DFT results

## K2UPuTe4 in P2/m
r²SCAN+rVV10 results
calculated whole band gap of the insulating spin: 2.27 eV

## Tl<sub>3</sub>CrU<sub>3</sub>S<sub>8</sub> in R-3m, #166
r²SCAN+rVV10 results
calculated whole band gap of the insulating spin: 2.35 eV

## CaYIrO<sub>6</sub> in P-31c, #163
r²SCAN results
calculated whole band gap of the insulating spin: 0.86 eV

## Ba<sub>3</sub>SrYb<sub>2</sub>Re<sub>2</sub>O<sub>12</sub> in Cm, #8
r²SCAN results
calculated whole band gap of the insulating spin: 1.70 eV

## YbAl<sub>3</sub>AmO<sub>7</sub> in Cmm2, #35
r²SCAN results
calculated whole band gap of the insulating spin: 2.25 eV

## Cu<sub>3</sub>GeO<sub>4</sub> in Pmn2<sub>1</sub>, #31
r²SCAN+U results
calculated whole band gap of the insulating spin: 0.80 eV

## FrTi<sub>3</sub>F<sub>9</sub> in C2/m, #12
r²SCAN+U results
calculated whole band gap of the insulating spin: 7.51 eV

## Cu3Ru4O12 in Im-3
r²SCAN+U results
calculated whole band gap of the insulating spin: 0.95 eV

## ZnAm<sub>6</sub>Si<sub>2</sub>S<sub>14</sub> in P3, #143
r²SCAN results
calculated whole band gap of the insulating spin: 2.98 eV

## Rb3NaSc2Cl9 in P-3m1
r²SCAN+rVV10 results
calculated whole band gap of the insulating spin: 4.75 eV